Calculated properties

| Crystal | Symmetry | Functional | Remark | Magnetic moment [μB per formula unit] |
|---|---|---|---|---|
| Fe5Ga4Si | P4/mmm | HSE06 | another spin order may be lower | 7.14 |